{"formula": "Cu2HfRu5", "sg": "No. 187", "xc": "r²SCAN", "remark": "the magnetic order is undecided", "largest local moment [μ_B]": 0.19, "μ_0M_s [T]": 0.00, "Fermi-level spin polarization magnitude [%]": 0.00, "energy of the lowest non-ferromagnetic order relative to the ferromagnetic state [meV per magnetic atom]": -1}
{"formula": "TlAgSeCl6", "sg": "P312", "xc": "r²SCAN+rVV10", "zz component of the Tl electric-field-gradient tensor in its principal axis system [×10²¹ V/m²]": -2.45, "asymmetry parameter of the electric field gradient at Tl": 0.00, "zz component of the Ag electric-field-gradient tensor in its principal axis system [×10²¹ V/m²]": 2.31, "asymmetry parameter of the electric field gradient at Ag": 0.00, "zz component of the Se electric-field-gradient tensor in its principal axis system [×10²¹ V/m²]": 0.34, "asymmetry parameter of the electric field gradient at Se": 0.00}
{"formula": "B6Ca2O11", "sg": "No. 14", "case": "vanadium atom occupying a calcium lattice site, Wyckoff position 4e (0.42, 0.16, 0.64), at the chemical potential limit most favorable to the defect", "xc": "r²SCAN with HSE06 band edges", "formation energy at the VBM for charge state +3 [eV]": -2.51, "formation energy at the VBM for charge state +2 [eV]": -2.28, "formation energy at the VBM for charge state +1 [eV]": -1.70, "formation energy at the VBM for charge state 0 [eV]": 0.93, "formation energy at the VBM for charge state -1 [eV]": 7.07, "formation energy at the VBM for charge state -2 [eV]": 12.60}
{"formula": "AlGaO6W", "sg": "No. 163", "xc": "PET-OMat-S+D3(BJ) (machine-learned potential)", "modulus of rigidity (Hill average) [GPa]": 105.1, "Hill Young's modulus E_H [GPa]": 267.8, "C11 [GPa]": 362.0, "C12 [GPa]": 158.7, "C13 [GPa]": 116.8, "C33 [GPa]": 289.7}
{"formula": "MgSc5", "sg": "No. 123", "xc": "r²SCAN", "scandium 3d occupation number per atom": 1.9, "centre of gravity of the occupied Sc 3d states with respect to the Fermi energy [eV]": -0.90}
{"formula": "BaCaNi2Si2", "sg": "No. 99", "xc": "PBEsol", "basal-plane resistivity scaling figure of merit (ρ_0λ) [10⁻¹⁶ Ω m²]": 12.04, "ρ_0 × λ (∥ c) [10⁻¹⁶ Ω m²]": 26.39, "ν_VRH": 0.196, "longitudinal wave velocity of the polycrystalline aggregate [km/s]": 3.579, "S-wave velocity of the polycrystalline material [km/s]": 2.202, "Debye temperature (elastic) [K]": 258.2}
{"formula": "AgAu3Ge4La2", "sg": "No. 115", "xc": "r²SCAN", "DOS(E_F) (with SOC) [per eV per atom]": 0.29}
{"formula": "CrPPd(10-10)", "sg": "No. 189", "case": "d_slab = 10.9 Å", "xc": "r²SCAN", "surface energy σ [J m-2]": 1.35}